formula  symmetry  case  method  remark  result
LaSn  Cmcm  -  DFT (r2SCAN)  -  rms displacement at 298 K (La, a) 0.089 Å; rms displacement at 298 K (La, b) 0.091 Å; rms displacement at 298 K (La, c) 0.096 Å; rms displacement at 298 K (Sn, a) 0.094 Å; rms displacement at 298 K (Sn, b) 0.102 Å; rms displacement at 298 K (Sn, c) 0.097 Å
Fe3Al(100)/CoO(100) interface  -  -  r2SCAN+rVV10 with HSE06 band edges  this method failed a lab check: a barrier's change between two metals on one substrate  electron barrier 2.05 eV; hole barrier 1.57 eV
BaAg2In4  Cmmm  -  DFT (r2SCAN)  -  interband ε2 (0.5 eV) 57; interband ε2 (0.75 eV) 49; interband ε2 (1 eV) 47; interband ε2 (1.25 eV) 41; interband ε2 (1.5 eV) 34; interband ε2 (2 eV) 21
Ba3Ru2O7  I4/mmm  -  DFT (r2SCAN)  -  mass that the first step gives off as O2 2.2 %
YZr2Ni9  P4/mmm  -  DFT (r2SCAN)  -  plasma frequency 3.31 eV; rms Fermi velocity 4.63 ×10⁵ m/s; resistivity times mean free path 27.7 ×10⁻¹⁶ Ω m²; lowest plasma frequency 3.00 eV; highest plasma frequency 3.45 eV; resistivity times mean free path along best axis 25.6 ×10⁻¹⁶ Ω m²
Ni4IrPt5  P4/mmm  -  DFT (r2SCAN)  -  unscreened plasma energy of free electrons 5.93 eV; least unscreened plasma energy over polarisations 4.82 eV; plasmonic quality −ε1/ε2 at 633 nm 0.79; sunlight absorbed by an opaque piece 25 %; daylight through a 10 nm film 17 %; width of hyperbolic range 0.00 eV
aluminium monotelluride (AlTe)  R-3m  C2/m before relaxation  r2SCAN50  -  calculated band gap 3.56 eV
NaPuSn2Br8  P-1  -  hybrid DFT (HSE06)  -  calculated band gap 2.74 eV
Cd2P6O17  P21/c  -  DFT (r2SCAN)  -  energy of formation -2.16 eV per atom
TlAlPo2  I4/mcm  (001) plane strained biaxially by +4.5%, remaining dimensions unchanged  DFT-PBEsol  -  median energy of the optical transitions 2.686 eV; energy relative to the unstrained cell 19.44 meV/atom; mean in-plane stress, positive in tension 1.982 GPa
silicon(IV) oxide (SiO2)  Pnma  -  revTPSS  doubtful  hole mass (harmonic mean over directions) 2.962 m_e
PtAuF6  C2/c  -  DFT (r2SCAN)  -  other spins edge below the valence band top 0.22 eV; other spins edge above the conduction band bottom 1.78 eV
VCr3Al  Cm  -  r2SCAN + SOC  -  orbital moments (spins along b, V) -0.020 μB
dilead trioxide (Pb2O3)  P21/c  hydrogen interstitial defect (H_{i}), in equilibrium with the host's decomposition products  r2SCAN with HSE06 band edges  further charges may be stable  formation energy with Fermi level at valence band top (charge +1) -0.55 eV; formation energy with Fermi level at valence band top (charge -1) 2.66 eV
MoPdPt4  C2/m  -  DFT (r2SCAN)  -  mean Bader basin volume (Mo) 12.5 Å³; mean Bader basin volume (Pd) 13.8 Å³; mean Bader basin volume (Pt) 16.1 Å³
Sr2Cu3AuSb4  P-4m2  -  DFT (r2SCAN)  -  field gradient Vzz (Sr) 1.17 ×10²¹ V/m²; field gradient's asymmetry (Sr) 0.03; quadrupole coupling size (Sr) 8.60 MHz; highest NQR line (Sr) 1.43 MHz